DFT-PBEsol predicts that rokühnite (H4FeO2Cl2) (remark: other calculations of this phase find no net moment) has a total magnetic moment of 4.00 μB per formula unit. DFT-PBE predicts that BaAs2 in Pc has a total magnetic moment of 0.00 μB per formula unit. DFT-r2SCAN gives monoclinic RuRb2Cs2O4 in C2/m, no. 12 a total magnetic moment of 2.00 μB per formula unit. r²SCAN+rVV10 gives rhombohedral InSbCl6 in R3, no. 146 a total magnetic moment of 0.00 μB per formula unit. vdW-DF gives trigonal VSe2 in P-3m1, no. 164 a total magnetic moment of 0.57 μB per formula unit. r²SCAN+U predicts that monoclinic TcNiAc2O6 in P2/c, no. 13 has a total magnetic moment of 0.00 μB per formula unit. DFT-r2SCAN gives SrSi6N8 in Imm2 a total magnetic moment of 0.00 μB per formula unit. OFR2 predicts that trigonal W3TiC2N2 in P3m1, no. 156 (remark: another spin order may be lower) has a total magnetic moment of 0.72 μB per formula unit. DFT-r2SCAN predicts that Ag3CuF7 in Cm has a total magnetic moment of 3.00 μB per formula unit. DFT-r2SCAN predicts that tetragonal Co2FeGe in P4/mmm, no. 123 has a total magnetic moment of 5.90 μB per formula unit. DFT-r2SCAN gives spinel MnSc2Se4 (remark: other calculations of this phase find no net moment) a total magnetic moment of 5.00 μB per formula unit. r²SCAN+rVV10 predicts that rhombohedral Zr4CaS8 in R-3m, no. 166 has a total magnetic moment of 0.00 μB per formula unit. r²SCAN+rVV10 predicts that Cs7Mn2Br11 in C2/m has a total magnetic moment of 0.00 μB per formula unit. DFT-r2SCAN gives cubic CrNa6H8 in Fm-3m, no. 225 a total magnetic moment of 4.00 μB per formula unit. DFT-r2SCAN predicts that tetragonal CuPd6Fe in P4/mmm, no. 123 has a total magnetic moment of 5.19 μB per formula unit. DFT-r2SCAN predicts that monoclinic Co6FeGe3 in P2_1/m, no. 11 has a total magnetic moment of 11.61 μB per formula unit. vdW-DF2 gives B2 RhY a total magnetic moment of 0.00 μB per formula unit. r²SCAN+rVV10 gives orthorhombic VUC2 in Pnma, no. 62 a total magnetic moment of 0.00 μB per formula unit. DFT-r2SCAN predicts that trigonal ReCs2F6 in P-3m1, no. 164 (remark: other calculations of this phase find no net moment) has a total magnetic moment of 3.00 μB per formula unit. DFT-PBE gives antiperovskite Li3HS a total magnetic moment of 0.00 μB per formula unit. DFT-r2SCAN gives tetragonal CdBaAsF in P4/nmm, no. 129 a total magnetic moment of 0.00 μB per formula unit. DFT-r2SCAN predicts that orthorhombic Ru2ZrB2 in Fddd, no. 70 has a total magnetic moment of 0.00 μB per formula unit. r²SCAN+rVV10 gives trigonal Ga2Mg2SeS4 in P-3m1, no. 164 a total magnetic moment of 0.00 μB per formula unit. DFT-r2SCAN gives rhombohedral PaInF6 in R-3, no. 148 a total magnetic moment of 0.00 μB per formula unit.